Calculated properties

Ta4NbWRe4 [I4/mmm, #139] by r²SCAN -> magnetic moment 0.00 μB per formula unit
Mg3Co7B2 [R-3m, #166] by r²SCAN -> net moment 0.00 μB/formula unit
ThAlCN [P63mc, #186] by r²SCAN+rVV10 -> total spin moment per formula unit 0.00 μB
Al7SbTe16O44 [P1, #1] by r²SCANh -> total magnetic moment 0.00 μB per formula unit
Li2BiSbO6 [R3, #146] by r²SCAN -> net moment per formula unit 0.00 μB
RbCu3S2 [C2/m, #12] by HSEsol -> net moment 0.00 μB/formula unit
Sc2OsRh [Fm-3m] by r²SCAN+rVV10 -> total spin moment per formula unit 0.00 μB
TlLaP2Se6 [P21/c, #14] by r²SCAN -> magnetic moment per formula unit 0.00 μB
CuCdBeGaTe4 [I-4, #82] by r²SCAN -> net magnetic moment 0.00 μB/formula unit
Mg3Pt2Hg [P4/mmm, #123] by r²SCAN -> magnetic moment 0.00 μB per formula unit
CsFeO2 [Cc, #9] by r²SCAN+U+rVV10 -> total magnetic moment per formula unit 0.00 Bohr magnetons
MnNiS2 [R-3m, #166] by LDA -> net magnetisation 3.01 μB per formula unit
KGaO2 [Pna21, #33] by GGA-PBE -> total magnetic moment per formula unit 0.00 Bohr magnetons
CrCuB [Cmcm] by r²SCAN -> magnetic moment per formula unit 1.66 μB
half-Heusler LiMgSb by r²SCAN -> total magnetic moment per formula unit 0.00 Bohr magnetons
Be2SiS4 [I-42m, #121] by r²SCAN+rVV10 -> magnetic moment 0.00 μB/formula unit